Computed values

r²SCAN run on MgMnZn4 (F-43m) finished: ΔH_f = -0.12 eV/atom
LDA run on Ca2NNa (P-3m1) finished: ΔH_f = -0.75 eV/atom
r2SCAN+rVV10 run on MnS5Th2 (C2/c) finished: ΔH_f = -2.02 eV/atom
GGA-PBE run on AgGaRuTi (I-4m2) finished: ΔH_f = -0.22 eV/atom
r²SCAN run on LiNi2ZnH6 (P4/mmm) finished: ΔH_f = -0.06 eV/atom
r²SCAN run on B4MnSc (Cmmm) finished: ΔH_f = -0.70 eV/atom
PBE+D3 run on TaNbO5 (Pmn21) finished: ΔH_f = -2.72 eV/atom
r²SCAN run on Ag2BaF4 (P4/mmm) finished: ΔH_f = -2.38 eV/atom
r²SCAN run on Rh4Sn3Ti2 (R-3m) finished: ΔH_f = -0.65 eV/atom
r2SCAN+rVV10 run on CuIn2Se3I (P1) finished: ΔH_f = -0.53 eV/atom
r²SCAN run on Cs4HgPdSb2 (C2/m) finished: ΔH_f = -0.54 eV/atom
r²SCAN run on HNiTa2 (Cc) finished: ΔH_f = -0.26 eV/atom